Computed values

SCAN predicts that MgPb3Se3Te (space group Pmm2) has a unit cell volume of 228.0 Å³, a number of atoms in the cell of 8 and a volume per atom of 28.51 Å³.

PET-MAD-S 1.6 (machine-learned potential) predicts that Li2Cu2SeTe (space group P-6m2) has a unit cell volume of 112.2 Å³ and a number of atoms in the cell of 6.

LDA predicts that WTiS3Se (space group P3m1) has a unit cell volume of 107.8 Å³ and a number of atoms in the cell of 6.

r²SCAN+rVV10 gives SI2O6 (space group C2/c) a unit cell volume (36 atoms) of 571.7 Å³ and a volume per atom of 15.88 Å³.

r2SCAN predicts that K4BaBi2 (space group Pmm2) has a unit cell volume of 310.0 Å³ and a number of atoms in the cell of 7.

rVV10 predicts that Pt2PdTe4Se2 (space group Cm) has a unit cell volume of 445.8 Å³ and a number of formula units Z of 2.

GFN1-xTB (tight binding) gives SnSi4 (space group C2/m) a unit cell volume of 472.2 Å³ and a number of atoms in the cell of 20.

SevenNet-l3i5 (machine-learned potential) predicts that PdPtSi2 (space group Pmn21) has a unit cell volume (8 atoms) of 122.0 Å³.

r2SCAN gives InTi3Ag2 (space group P4/mmm) a unit cell volume (Z = 1) of 106.9 Å³ and a volume per atom of 17.81 Å³.

r²SCAN+rVV10 gives V2CN (space group R-3m) a unit cell volume (hexagonal axes, Z = 3) of 105.4 Å³.

PBE gives MoSiC2 (space group P-4m2) a unit cell volume of 47.43 Å³ and a number of atoms in the cell of 4.

PBEsol gives tetragonal MoO2 a unit cell volume of 67.31 Å³ and a number of atoms in the cell of 6.

r2SCAN gives Sc3TiCu2 (space group P4mm) a unit cell volume (Z = 1) of 112.1 Å³.

r2SCAN gives Au3NbTe4 (space group Imm2) a unit cell volume of 913.5 Å³, a number of atoms in the cell of 32 and a volume per atom of 28.55 Å³.

r2SCAN predicts that YCu3As2 (space group P-3m1) has a unit cell volume (Z = 1) of 97.25 Å³.

r²SCAN+rVV10 gives rock-salt ThN (space group Fm-3m) a unit cell volume of 137.4 Å³ and a number of formula units Z of 4.

HSE06 gives In5Te6 (space group C2/m) a unit cell volume of 680.8 Å³ and a number of formula units Z of 2.

r²SCAN+rVV10 gives CsHg2Br (space group P21/m) a unit cell volume (Z = 2) of 297.8 Å³ and a volume per atom of 37.22 Å³.

r²SCAN+U gives Na3BaCrW2ReO12 (space group P2/c) a unit cell volume of 466.8 Å³ and a number of formula units Z of 2.

HSE06 predicts that In3GaO6 (space group Pna21) has a unit cell volume (40 atoms) of 508.4 Å³ and a volume per atom of 12.71 Å³.

r²SCAN+rVV10 gives MnZnSe2 (space group P-4m2) a unit cell volume (4 atoms) of 91.35 Å³ and a volume per atom of 22.84 Å³.

SevenNet-0 (machine-learned potential) gives cubic perovskite KCdF3 a unit cell volume of 89.60 Å³ and a number of atoms in the cell of 5.

PBEsol gives ZrSiO4 (space group P21) a unit cell volume of 119.7 Å³ and a number of atoms in the cell of 12.

r²SCANh predicts that Ba2BiScO6 (space group Fm-3m) has a unit cell volume (Z = 4) of 583.6 Å³.

r2SCAN gives Th2SbO2 (space group I4/mmm) a unit cell volume (10 atoms) of 207.2 Å³.

Stillinger-Weber (force field) gives ordered Cd0.5Hg0.5Se0.5Te0.5 (space group P3m1) a unit cell volume (4 atoms) of 123.6 Å³.

SevenNet-0 (machine-learned potential) gives Cu5HgSbO6 (space group P-31c) a unit cell volume of 327.8 Å³, a number of atoms in the cell of 26 and a volume per atom of 12.61 Å³.

rev-vdW-DF2 predicts that AlGeTe (space group R-3m) has a unit cell volume (hexagonal axes) of 511.7 Å³, a number of atoms in the cell of 18 and a volume per atom of 28.43 Å³.

PBE+U predicts that RbFeAlF6 (space group Imma) has a unit cell volume of 538.2 Å³ and a number of atoms in the cell of 36.

r2SCAN predicts that KBiF4 (space group P21/m) has a unit cell volume of 182.2 Å³ and a number of atoms in the cell of 12.

r2SCAN predicts that elpasolite K2NaFeF6 has a unit cell volume of 569.2 Å³ and a number of atoms in the cell of 40.

r2SCAN predicts that ordered Si0.5Sn0.5 (space group P-6m2) has a unit cell volume (4 atoms) of 108.5 Å³.